Calculated properties

r²SCAN predicts that AcKSe2 [R-3m] (-1% biaxial strain in the (0001) plane) has an ε(0) of 11.
PBEsol gives the copper aluminum gallium oxide Cu$_2$AlGaO$_4$ [R-3m, rhombohedral] an ε(0) of 10.
r2SCAN+D4 gives NaH3N3C3O3Cl [R3m] an ε(0) of 4.
r2SCAN+U and HSE06 gives Sr3CoRuO6 [C2/c] an ε(0) of 13.